DFT results

formula, space group, method, result
SnNi₁₂Ge₃, "P4/mmm, no. 123", r2SCAN meta-GGA, saturation magnetization 0.036 T; spin polarisation at the Fermi level -45 %
CuNi₃, "Pnma, no. 62", r2SCAN meta-GGA, saturation magnetization 0.51 T; spin polarisation at the Fermi level -68 %
HgCuKF₆, "P312, no. 149", r2SCAN meta-GGA, saturation magnetization 0.16 T
ZnCu₂Ni₄, "C2/m, no. 12", r2SCAN meta-GGA, saturation magnetization 0.21 T; spin polarisation at the Fermi level -46 %